Y2AgO2 (I4/mmm) by r²SCAN → energy above hull 41 meV/atom, cohesive energy 6.00 eV/atom, states at Fermi level 0.17 per eV per atom, unenhanced Sommerfeld coefficient 2.05 mJ/(mol K²), density 5.80 g/cm³
Ni2HfSi2 (I4/mmm, no. 139) by r²SCAN → isochoric heat capacity (50 K) 23.5 J/(mol K), isochoric heat capacity (100 K) 57.5 J/(mol K), isochoric heat capacity (200 K) 94.0 J/(mol K), isochoric heat capacity (298 K) 108.5 J/(mol K), isochoric heat capacity (600 K) 120.0 J/(mol K), isochoric heat capacity (1000 K) 123.0 J/(mol K)
Sc3Co8Ge (R3m) by r²SCAN → energy above hull 94 meV/atom, cohesive energy 4.70 eV/atom, states at Fermi level 0.91 per eV per atom, unenhanced Sommerfeld coefficient 25.7 mJ/(mol K²), density 7.02 g/cm³
InAuSrBa (Amm2, no. 38) by r²SCAN → energy above hull 100 meV/atom, cohesive energy 3.01 eV/atom, states at Fermi level 0.75 per eV per atom, unenhanced Sommerfeld coefficient 7.08 mJ/(mol K²), density 6.28 g/cm³, formation energy with spin-orbit coupling -0.608 eV/atom
Mg3Tl5Cl12 (P-62m, no. 189) by r2SCAN+rVV10 → energy above hull 54 meV/atom, cohesive energy 3.27 eV/atom, states at Fermi level 0.25 per eV per atom, unenhanced Sommerfeld coefficient 12.0 mJ/(mol K²), density 4.88 g/cm³, formation energy with spin-orbit coupling -1.577 eV/atom
LiK2BO3 (C2, no. 5) by r²SCAN → vibrational entropy (50 K) 14.7 J/(mol K), vibrational entropy (100 K) 47.6 J/(mol K), vibrational entropy (200 K) 106.4 J/(mol K), vibrational entropy (298 K) 151.9 J/(mol K), vibrational entropy (600 K) 251.3 J/(mol K), vibrational entropy (1000 K) 333.9 J/(mol K)
Ga3CuO5 (P21/m, no. 11) by PET-MAD, harmonic, on a structure that the potential relaxed and DFT didn't → ratio of the lowest phonon gap's upper edge to its lower (1 if there is no gap) by a learned potential 1, zero-point energy by a learned potential 68.6 meV per atom, vibrational entropy at 298 K by a learned potential 171.0 J/(mol K)
NiBaAs2 (Cmcm, no. 63) by PBEsol+DMFT → electronic heat capacity coefficient γ 3.672 mJ/(mol K²)
NbNi2 (C2/m) by PBEsol+DMFT → electronic heat capacity coefficient γ 6.183 mJ/(mol K²)
La6Ge3TeS2 (C2/m, no. 12) by r2SCAN+rVV10 → energy above hull 49 meV/atom, cohesive energy 5.47 eV/atom, states at Fermi level 0.16 per eV per atom, unenhanced Sommerfeld coefficient 4.6 mJ/(mol K²), density 5.79 g/cm³, formation energy with spin-orbit coupling -1.622 eV/atom
ScPuI4 (P2/m) by r2SCAN+rVV10 → energy above hull 32 meV/atom, cohesive energy 3.61 eV/atom, states at Fermi level 0.36 per eV per atom, unenhanced Sommerfeld coefficient 5.10 mJ/(mol K²), density 6.00 g/cm³, formation energy with spin-orbit coupling -1.268 eV/atom
NpPb2K3Te6 (C2/m, no. 12) by r2SCAN+rVV10 → energy above hull 35 meV/atom, cohesive energy 3.36 eV/atom, states at Fermi level 0.39 per eV per atom, unenhanced Sommerfeld coefficient 11.2 mJ/(mol K²), density 5.79 g/cm³, formation energy with spin-orbit coupling -0.915 eV/atom
Pd9Cr2Mo (P4/mmm, no. 123) by r²SCAN → energy above hull 22 meV/atom, cohesive energy 4.24 eV/atom, states at Fermi level 0.99 per eV per atom, unenhanced Sommerfeld coefficient 28.1 mJ/(mol K²), density 10.78 g/cm³
Zn2RuY (P21/m, no. 11) by r²SCAN → energy above hull 63 meV/atom, cohesive energy 3.65 eV/atom, states at Fermi level 0.55 per eV per atom, unenhanced Sommerfeld coefficient 5.20 mJ/(mol K²), density 7.56 g/cm³
SrMg5Al2 (Immm) by r²SCAN → energy above hull 34 meV/atom, cohesive energy 2.27 eV/atom, states at Fermi level 0.37 per eV per atom, unenhanced Sommerfeld coefficient 6.88 mJ/(mol K²), density 2.17 g/cm³
ZnHf4C2N (R-3m, no. 166) by r²SCAN → energy above hull 31 meV/atom, cohesive energy 6.98 eV/atom, states at Fermi level 0.23 per eV per atom, unenhanced Sommerfeld coefficient 4.24 mJ/(mol K²), density 12.18 g/cm³, formation energy with spin-orbit coupling -1.113 eV/atom
D03 Fe3Ge by r²SCAN → energy above hull 65 meV/atom, cohesive energy 4.48 eV/atom, states at Fermi level 0.71 per eV per atom, unenhanced Sommerfeld coefficient 6.68 mJ/(mol K²), density 8.38 g/cm³
Zn2NiRh (Fm-3m, no. 225) by PBEsol+DMFT → electronic heat capacity coefficient γ 4.728 mJ/(mol K²)
Sn2VS5Se (P3m1, no. 156) by PBEsol+DMFT → electronic heat capacity coefficient γ 53.325 mJ/(mol K²)
ZnPt2Ti3 (Pmma, no. 51) by r²SCAN → energy above hull 42 meV/atom, cohesive energy 5.24 eV/atom, states at Fermi level 0.40 per eV per atom, unenhanced Sommerfeld coefficient 5.70 mJ/(mol K²), density 10.79 g/cm³, formation energy with spin-orbit coupling -0.753 eV/atom
CrDy3O6 (R-3, no. 148) by harmonic phonons (r2SCAN+U, with PBEsol+U's Born charges) → ratio of the lowest phonon gap's upper edge to its lower (1 if there is no gap) by r2SCAN+U 1.13, zero-point energy by r2SCAN+U 61.7 meV per atom, vibrational entropy at 298 K by r2SCAN+U 202 J/(mol K), harmonic heat capacity at 298 K by r2SCAN+U 197 J/(mol K)
Nb3SnO8 (P2) by PBEsol+DMFT → electronic heat capacity coefficient γ 37.46 mJ/(mol K²)
Zn3Ca (R-3m, no. 166) by r²SCAN → energy above hull 11 meV/atom, cohesive energy 1.90 eV/atom, states at Fermi level 0.39 per eV per atom, unenhanced Sommerfeld coefficient 3.64 mJ/(mol K²), density 5.36 g/cm³
Ru19Y5P12 (P-62m, no. 189) by r²SCAN → energy above hull 0.0 meV/atom, cohesive energy 5.96 eV/atom, states at Fermi level 0.42 per eV per atom, unenhanced Sommerfeld coefficient 35.6 mJ/(mol K²), density 8.54 g/cm³